formula, symmetry, functional, result
intermetallic Nb5Rh6Sn, Cmmm, DFT-r2SCAN, energy above hull (E_hull) 58 meV/atom; E_coh per atom 6.12 eV per atom; density of states at the Fermi energy 0.78 per eV per atom; band-structure Sommerfeld coefficient γ_band 22.1 mJ/(mol K²); mass per unit volume 10.5 g/cm³; heat of formation with spin-orbit effects included -0.446 eV per atom
La2GeAs, Cmcm, r2SCAN+rVV10, energy above hull (E_hull) 22 meV/atom; E_coh per atom 5.27 eV per atom; density of states at the Fermi energy 0.41 per eV per atom; band-structure Sommerfeld coefficient γ_band 3.88 mJ/(mol K²); mass per unit volume 6.21 g/cm³
intermetallic ZrFeZn2, Cmcm, DFT-r2SCAN, energy above hull (E_hull) 180 meV/atom; E_coh per atom 3.43 eV per atom; density of states at the Fermi energy 0.67 per eV per atom; band-structure Sommerfeld coefficient γ_band 6.32 mJ/(mol K²); mass per unit volume 7.33 g/cm³
VWN, P4/nmm, DFT-r2SCAN, energy above hull (E_hull) 192 meV/atom; E_coh per atom 6.52 eV per atom; density of states at the Fermi energy 0.41 per eV per atom; band-structure Sommerfeld coefficient γ_band 2.85 mJ/(mol K²); mass per unit volume 12.41 g/cm³; heat of formation with spin-orbit effects included -0.705 eV per atom
intermetallic La3Mg2Zn7, R-3m, DFT-r2SCAN, energy above hull (E_hull) 67 meV/atom; E_coh per atom 2.41 eV per atom; density of states at the Fermi energy 0.68 per eV per atom; band-structure Sommerfeld coefficient γ_band 19.2 mJ/(mol K²); mass per unit volume 6.16 g/cm³
intermetallic Ba2RhBi6, P-3m1, r2SCAN+rVV10, energy above hull (E_hull) 77 meV/atom; E_coh per atom 3.38 eV per atom; density of states at the Fermi energy 0.45 per eV per atom; band-structure Sommerfeld coefficient γ_band 9.54 mJ/(mol K²); mass per unit volume 9.58 g/cm³; heat of formation with spin-orbit effects included -0.553 eV per atom
intermetallic LaAu4Zn9, I4/mcm, DFT-r2SCAN, energy above hull (E_hull) 0.0 meV/atom; E_coh per atom 2.59 eV per atom; density of states at the Fermi energy 0.35 per eV per atom; band-structure Sommerfeld coefficient γ_band 11.6 mJ/(mol K²); mass per unit volume 10.74 g/cm³; heat of formation with spin-orbit effects included -0.401 eV per atom
intermetallic ZrPt9Ga2, P4/mmm, DFT-r2SCAN, energy above hull (E_hull) 4 meV/atom; E_coh per atom 5.90 eV per atom; density of states at the Fermi energy 0.59 per eV per atom; band-structure Sommerfeld coefficient γ_band 16.7 mJ/(mol K²); mass per unit volume 17.86 g/cm³; heat of formation with spin-orbit effects included -0.662 eV per atom
MnRu4Al5, P4/mmm, DFT-r2SCAN, energy above hull (E_hull) 52 meV/atom; E_coh per atom 5.30 eV per atom; density of states at the Fermi energy 0.61 per eV per atom; band-structure Sommerfeld coefficient γ_band 14.4 mJ/(mol K²); mass per unit volume 7.32 g/cm³
intermetallic CaCu10In, Pmmm, DFT-r2SCAN, energy above hull (E_hull) 70 meV/atom; E_coh per atom 3.65 eV per atom; density of states at the Fermi energy 0.35 per eV per atom; band-structure Sommerfeld coefficient γ_band 10.0 mJ/(mol K²); mass per unit volume 7.67 g/cm³
intermetallic La2Y2Pt3, I213, DFT-r2SCAN, energy above hull (E_hull) 43 meV/atom; E_coh per atom 5.86 eV per atom; density of states at the Fermi energy 0.79 per eV per atom; band-structure Sommerfeld coefficient γ_band 12.95 mJ/(mol K²); mass per unit volume 9.69 g/cm³; heat of formation with spin-orbit effects included -1.106 eV per atom
strontium iridium gallium germanide (Sr2Ir4GaGe3), P-4m2, DFT-r2SCAN, energy above hull (E_hull) 32 meV/atom; E_coh per atom 5.33 eV per atom; density of states at the Fermi energy 0.39 per eV per atom; band-structure Sommerfeld coefficient γ_band 9.2 mJ/(mol K²); mass per unit volume 10.9 g/cm³; heat of formation with spin-orbit effects included -0.657 eV per atom